Calculated properties

compound  space group  case  theory  remark  result
crystalline AlMo in contact with a-ZrO$_{2}$, with 2 interfacial O atoms per nm²  -  -  DFT (r2SCAN)  a learned potential made the glass  work function of the metal surface exposed by separating the interface 4.660 eV; work of separation with slabs frozen at the interface geometry 2.842 J/m²
AgMgAlS$_{3}$  Cc  P-on-S substitution (PS)  r2SCAN+rVV10, against HSE06's band edges  -  acceptor transition level relative to the valence band maximum 1.40 eV; deepest defect level measured from the nearest band edge 1.40 eV
Mg$_{3}$Al$_{2}$N$_{4}$  C2/c  -  DFT (r2SCAN)  -  splitting of the top two valence bands 0.17 eV
Ca3Ga5  Cmcm  holes  HSE06 with spin–orbit coupling  -  thermoelectric power at 600 K and a carrier density of 1e+18 cm⁻³ 12 uV/K; thermoelectric power at 600 K and a carrier density of 1e+19 cm⁻³ 12 uV/K; thermoelectric power at 600 K and a carrier density of 1e+20 cm⁻³ 12 uV/K; thermoelectric power at 600 K and a carrier density of 1e+21 cm⁻³ 9 uV/K
a-SnGeSbSe (atomic ratio Sn:Ge:Sb:Se = 8:23:22:47)  -  -  r2SCAN with HSE06's shift  a learned potential made the glass  RI at 1550 nm 4.018
epsilon-Ti$_{2}$N  -  dilute Si impurity  DFT (r2SCAN)  it replaces N; with a chemical potential of -4.37 eV for the replaced atom  E$_{sol}$ relative to the pure solute element 1.00 eV
hexagonal Zr$_{5}$Si$_{3}$(10$\bar{1}$0)/cubic LaMg(110) interface  -  -  r2SCAN+rVV10  -  interfacial work of separation 2.47 J/m²; shortest interfacial contact distance 2.75 Å; Φ(Zr$_{5}$Si$_{3}$) − Φ(LaMg) 0.166 eV
Pt$_{2}$PdFe$_{3}$  P3m1  -  hybrid DFT (HSE06)  -  theoretical electronic band gap 0.00 eV
Ba$_{2}$EuO$_{4}$  I4/mmm  -  DFT (r2SCAN)  -  current spin polarization 100 %
ScHfNi$_{2}$  Amm2  -  DFT (r2SCAN)  -  V$_{zz}$(Sc) -0.89 ×10²¹ V/m²; η$_{Q}$(Sc) 0.69; absolute value of eQV_zz/h at the scandium nucleus 4.75 MHz; highest zero-field quadrupole resonance frequency of the Sc nuclei 0.967 MHz; V$_{zz}$(Hf) 4.04 ×10²¹ V/m²; η$_{Q}$(Hf) 0.32
ordered Sn$_{1.5}$SiGe$_{0.5}$N$_{4}$  Cm  at p = 5 GPa  DFT (PBEsol)  without LO-TO splitting  top zone-centre optical mode 889 cm^-1
MgZnO2  P3m1  -  DFT (r2SCAN)  signs depend on the cell's orientation  piezoelectric stress coefficient e$_{15}$ -1.33 C/m2; piezoelectric stress coefficient e$_{22}$ 1.16 C/m2; piezoelectric stress coefficient e$_{31}$ -1.06 C/m2; piezoelectric stress coefficient e$_{33}$ 0.12 C/m2
NH$_{4}$Ni(HCO$_{2}$)Cl$_{2}$  C2/c  -  r2SCAN+U+rVV10  -  per-atom electron population of the occupied C(2p) states 2.0; C 2p-band center vs. VBM (occupied states) -6.55 eV; per-atom electron population of the occupied O(2p) states 4.8; O 2p-band center vs. VBM (occupied states) -4.05 eV; per-atom electron population of the occupied Cl(3p) states 5.6; Cl 3p-band center vs. VBM (occupied states) -1.97 eV
CaWO$_{4}$  P2/c  -  DFT (r2SCAN)  -  net spin moment 0.00 μB/atom
BaAl4Se7  Pc  -  G0W0 with the Bethe-Salpeter equation (from r2SCAN)  -  theoretical optical energy gap from BSE on top of G0W0 4.05 eV; lowest direct exciton energy (G0W0+BSE) 4.06 eV; theoretical E$_{b}$ of the optical-gap exciton 0.24 eV
GaAl$_{2}$As$_{3}$  Cc  Ga vacancy (VGa)  r2SCAN with HSE06 band edges  -  E(-/2-) - E$_{VBM}$ 0.77 eV; E$_{CBM}$ - E(-/2-) 1.31 eV; E(2-/3-) - E$_{VBM}$ 1.28 eV; E$_{CBM}$ - E(2-/3-) 0.79 eV
Cs2AgAmI6  Fm-3m  -  r2SCAN+rVV10  -  theoretical electronic band gap E$_{g}$ with SOC included 0.00 eV
CaLa$_{2}$Ni$_{2}$  P4/mbm  -  DFT (r2SCAN)  -  abs. cross section per particle volume (small sphere in water, 400–700 nm) 18 μm²/μm³; abs. cross section per particle volume (small sphere in water, 700–1350 nm) 5.5 μm²/μm³
Sr$_{2}$Zn$_{3}$SnGe$_{4}$  P$\bar{4}$m2  -  DFT (r2SCAN)  -  maximum ρλ over the transport axes 869 ×10⁻¹⁶ Ω m²
Ga$_{2}$Si$_{2}$O$_{7}$  P2$_{1}$/c  Ga vacancy (VGa)  r2SCAN with HSE06 band edges  -  ZPL of the conduction-band-to-defect transition (initial charge state -2) 2.56 eV; relaxation energy for electron capture in charge state -2 2.05 eV; mean energy of the phonons coupled to electron capture by a center of charge -2 67 meV; classical NMP barrier (e⁻ capture, initial charge state -2) 0.03 eV
Ti3Te2O12  P312  -  DFT (r2SCAN)  -  volume 11.4 Å³/atom
NbAuLi  Cmme  -  DFT (r2SCAN)  -  minimum optical phonon frequency ω$_{min}$ at the Γ point (imaginary modes negative) 39.34 cm^-1
Sr$_{2}$MgIn$_{3}$Ga$_{4}$  P$\bar{4}$m2  -  DFT (r2SCAN)  -  absolute value of eQV_zz/h at the magnesium nucleus 5.35 MHz; highest zero-field quadrupole resonance frequency of the Mg nuclei 1.60 MHz
GaNb(PO$_{4}$)$_{2}$(SO$_{4}$)  Cc  -  r2SCAN shifted to the HSE06 gap  -  direct optical absorption onset E$_{onset}$ at 1 μm⁻¹ 4.46 eV; theoretical absorption edge offset above E$_{g}$ 0.07 eV; direct optical absorption onset E$_{onset}$ at 10 μm⁻¹ 4.73 eV; direct contribution to the absorption coefficient at 589 nm 0.00 per μm; photovoltaic efficiency limit of a 0.5 μm film from direct optical transitions 0.0 %
a-InSbTe (atomic ratio In:Sb:Te = 11:12:77)  -  -  r2SCAN+rVV10  -  density (d) 5.876 g/cc; Young's modulus of elasticity 20.909 GPa; average number of nearest neighbors per atom 2.725; average nearest-neighbor bond length 2.886 Å; ΔE$_{f}$ -0.041 eV atom⁻¹
TiFeGe  I4/mmm  -  DFT (r2SCAN)  -  formation energy from the elements -0.50 eV atom⁻¹
BaZn$_{2}$GeSn  I4mm  -  DFT-LDA  -  density of states N(E) averaged over approximately E$_{F}$ ± 0.2 eV 0.231 states/eV per atom
CrPt4  I4/m  -  DFT (r2SCAN)  -  net spin moment 0.57 μB/atom
Tl$_{2}$SeS$_{4}$  C2/m  -  r2SCAN+rVV10  -  per-atom electron population of the occupied Tl(6s) states 1.9; Tl 6s-band center vs. VBM (occupied states) -4.76 eV; per-atom electron population of the occupied Tl(6p) states 1.0; per-atom electron population of the occupied Se(4p) states 3.8; Se 4p-band center vs. VBM (occupied states) -3.79 eV; per-atom electron population of the occupied S(3p) states 4.3
ZrCuSn2  P4/nmm  -  DFT (r2SCAN)  -  rms Fermi velocity 0.57 ×10⁶ m/s; ω$_{log}$ 11 meV; Allen–Dynes root-mean-square phonon frequency ω$_{2}$ 15 meV; product λ⟨ω²⟩ of electron-phonon coupling strength and mean-square phonon energy 110 meV²; phonon energy at 50% of the integrated e-ph coupling strength λ 12 meV; ħω_max 27 meV
a-Zn–Ge–Sn–O (18.1 at.% Zn, 11.4 at.% Ge, 9.8 at.% Sn and 60.6 at.% O)  -  -  r2SCAN+rVV10  a learned potential made the glass  harmonic vibrational heat capacity per unit mass at 500 K 0.534 kJ/(kg K); harmonic vibrational heat capacity per unit mass at 600 K 0.553 kJ/(kg K)
ordered Hg$_{0.25}$Cd$_{0.75}$Se  P$\bar{4}$3m  -  HSE06 with spin–orbit coupling  -  relaxation-time-normalized electrical conductivity of the undoped crystal at 600 K 0.00044 ×10¹⁸ per Ω m s; relaxation-time-normalized electrical conductivity of the undoped crystal at 900 K 0.017 ×10¹⁸ per Ω m s